DFT results

Nb3NiN (Cmcm) | DFT (r2SCAN) | calculated band gap: 0.00 eV
Ti₂IBrCl₂ (Pmn2₁) | r2SCAN+U+rVV10 | closest Ti–Cl contact distance: 2.56 Å | closest Ti–Br contact distance: 2.71 Å | closest Ti–I contact distance: 2.89 Å
InGa3O6 (Cm) | DFT (r2SCAN) (remark: signs depend on the cell's orientation) | r23 Pockels coefficient: 1.42 pm/V | r42 Pockels coefficient: 1.37 pm/V | r53 Pockels coefficient: -1.22 pm/V | r62 Pockels coefficient: -0.18 pm/V
Y4Rh2Zn (P4/mmm) | DFT (r2SCAN) | interband contribution to ε2 at 3 eV: 11 | interband contribution to ε2 at 5 eV: 8.9